Calculated properties

At the r²SCAN+D3(BJ) level, CH4N2S (thiourea) (P21212, No. 18) shows a m_e* of 1.16 m0.
According to r2SCAN, Ti2Ta4V (P-1, No. 2) has a ρλ along the worst axis of 14.4 ×10⁻¹⁶ Ω m².
At the r2SCAN level, VMn3Ir12 (P4/mmm, No. 123) shows an average QTAIM atomic volume of V of 8.3 Å^3, an average QTAIM atomic volume of Mn of 9.0 Å^3 and an average QTAIM atomic volume of Ir of 15.6 Å^3.
At the r2SCAN level, TaVIr6Al4 (I4/mmm, No. 139) (uniaxially strained by -1.2% along [001]) shows a min. optical phonon freq. at Γ (imag. as negative) of 88.18 cm⁻¹.
At the HSE06 level, O on P's site next to a vacancy of P in zinc-blende GaP (F-43m) (remark: the host may rearrange around O_P–v_P(+2); O_P–v_P can rearrange into a lower defect; v_P can rearrange into a lower defect) shows an association energy for (O_P–V_P)^{••} from O_P^{•} + V_P^{•} (energy released on pairing) of 0.25 eV.
At the r2SCAN level, ordered Ba0.8Ca0.2Zn (P4/mmm, No. 123) shows a L* of 81, a CIELAB red-green coordinate a* of -3, a b* coordinate in CIELAB colour space of -3 and a C* of 4.
At the r²SCAN+rVV10 level, Pd2VSe6 (C2/m, No. 12) shows a 4d-projected local density of states at the Fermi level per eV per palladium atom of 0.10, a 3d-projected local density of states at the Fermi level per eV per vanadium atom of 1.26 and a 4p-projected local density of states at the Fermi level per eV per selenium atom of 0.30.
According to r2SCAN, Zr2TiPtN (P4/mmm, No. 123) has a 400–700 nm absorption cross section per volume of a sphere in water in the small-particle limit of 17 μm²/μm³ and a 700–1350 nm absorption cross section per volume of a sphere in water in the small-particle limit of 5.4 μm²/μm³.